DFT results

When MgCd4Zn3Se8 [P3m1] is calculated with GW (G0W0 from PBE), the calculated direct band gap is 1.504 eV. When K$_3$RbGe$_2$As$_4$ [Cm] (uniaxial ε_[100] = +2%, ε$_⊥$ = 0) is calculated with r2SCAN, the calculated direct band gap is 1.299 eV. When AlScIn$_2$N$_4$ [P2/m] is calculated with HSE06, the calculated direct band gap is 2.522 eV. We ran HSE06+D3(BJ) on C$_3$H$_{20}$N$_4$O$_{10}$ [Fmm2] (at 2 GPa) and found that its calculated direct band gap is 6.917 eV. When Mg$_3$NAs [Pm$\bar{3}$m] (lattice fixed to that of Mg$_3$NSb) is calculated with LDA, the calculated direct band gap is 0.974 eV. When KSe [P63/mmc] is calculated with LDA, the calculated direct band gap is 0.799 eV. We ran HSE06 on Rb$_3$TaSeTe$_3$ [R3m] and found that its calculated direct band gap is 2.152 eV. When YVO4 (I41/amd) is measured, the band gap is 3.5 eV (host of activated phosphor). When yttrium orthovanadate (YVO$_4$) [I4$_1$/amd] is calculated with HSE06, the calculated direct band gap is 4.451 eV.